Calculated properties

Calculations on the gadolinium scandium tungsten oxide GdScWO6 (Pna2_1) with DFT-HSE06 yield a calculated lowest direct bandgap of 4.99 eV, a crystal density of 7.22 g cm⁻³ and a signed distance to the hull of all other phases (positive above) of -13 meV/atom. With DFT-r2SCAN, we obtain for the lanthanum palladium tin germanide LaPdSnGe (Cmcm) a n(La 5d) per atom summed over filled states of 2.1, a La 5d-band center vs. E_F (occupied states) of -2.34 eV, a n(La 4f) per atom summed over filled states of 0.2, a La 4f-band center vs. E_F (occupied states) of -1.62 eV, a n(Pd 4d) per atom summed over filled states of 9.2 and a Pd 4d-band center vs. E_F (occupied states) of -3.78 eV. With DFT-r2SCAN, we obtain for the (1 0 1) surface of vanadium chromium germanide V2CrGe (P4_2/mmc) (VCr-terminated, with 2 Ge beneath) a work function Φ of 3.65 eV. Calculations on Sr5CaZn6 intermetallic (Cmmm) with DFT-r2SCAN yield a shear modulus of 18.9 GPa, a tensile modulus of 46.7 GPa, a Poisson's ratio of 0.24, a crystal density of 4.24 g cm⁻³, a bulk modulus of 29.6 GPa and an A^U of 0.16. With DFT-r2SCAN, we obtain for a neutral barium vacancy (VBa) in double perovskite Ba2InTaO6 (Ba-rich regime) an E_f (unrelaxed) of 10.62 eV and a change in net magnetic moment of 2 Bohr magnetons. With r²SCAN with HSE06 band edges, we obtain for a bismuth-on-vanadium antisite defect (Bi_V) in tetragonal scheelite BiVO4 (I4_1/a) (remark: further charges may be stable) a full width at half maximum of the emission band at 300 K for hole capture at charge -1 of 0.56 eV. With r²SCAN+rVV10 shifted to the HSE06 gap, we obtain for C2H10AlB5N2O10 (Pc) a RI at 589 nm (along b) of 1.52, a n (E ∥ c, λ = 589 nm) of 1.53 and a refractive index at 589 nm normal to the bc plane of 1.55. With DFT-r2SCAN, we obtain for CuSi2P3 (Imm2) (at 300 K) a median free path ℓ of the phonons that carry heat of 340 nm, a median group velocity of heat-carrying phonons of 3.9 km/s and a median phonon lifetime (heat-carrying modes) of 73 ps.